First-principles data

Q: What does r2SCAN+U give for Li2MnSnO4 (P2/c)?
A: The net magnetic moment is 0.00 μB per formula unit.

Q: What does r2SCAN meta-GGA give for TiTaWGa (P4/nmm)?
A: The net magnetic moment is 0.00 μB per formula unit.

Task: estimate the PBEsol0 result for AcCuTeO6 (P312, trigonal) (remark: other calculations of this phase find no net moment).
Answer: net magnetic moment 2.00 μB per formula unit

Q: What does DFT-LDA give for Bh CoPt (P-6m2, hexagonal)?
A: The net magnetic moment is 2.13 μB per formula unit.

Q: What does r2SCAN+U give for NaFe11O16 (Cm, monoclinic)?
A: The net magnetic moment is 15.00 μB per formula unit.

Q: What does r2SCAN+U give for Fe3PaO8 (Cm, monoclinic) (remark: the magnetic order is undecided)?
A: The net magnetic moment is 3.0 μB per formula unit.

Task: estimate the r2SCAN meta-GGA result for SrNbF6 (R-3m).
Answer: net magnetic moment 1.00 μB per formula unit

Task: estimate the r2SCAN+rVV10 result for In3AsTe6 (P-1).
Answer: net magnetic moment 0.00 μB per formula unit

Task: estimate the r2SCAN+U result for Ni2Fe3RhO8 (C2/m, monoclinic).
Answer: net magnetic moment 1.00 μB per formula unit

Task: estimate the r2SCAN+rVV10 result for Bi3OTe3 (P63/m, hexagonal).
Answer: net magnetic moment 0.00 μB per formula unit

Task: estimate the r2SCAN meta-GGA result for La2IrO6 (P212121, orthorhombic).
Answer: net magnetic moment 0.00 μB per formula unit

Q: What does r2SCAN meta-GGA give for BaGaSnH (P3m1)?
A: The net magnetic moment is 0.00 μB per formula unit.

Task: estimate the r2SCAN meta-GGA result for Sm3Sc2Pt3 (P63/mcm) (remark: 4f moments left out).
Answer: net magnetic moment 0.00 μB per formula unit

Q: What does r2SCAN meta-GGA give for LiAgF2 (R-3m, rhombohedral)?
A: The net magnetic moment is 0.00 μB per formula unit.

Q: What does DFT (PBEsol) give for Pd2Ni3 (Pm) (remark: another spin order may be lower)?
A: The net magnetic moment is 2.71 μB per formula unit.

Task: estimate the r2SCAN+rVV10 result for RbCl3 (Pnnm, orthorhombic).
Answer: net magnetic moment 0.00 μB per formula unit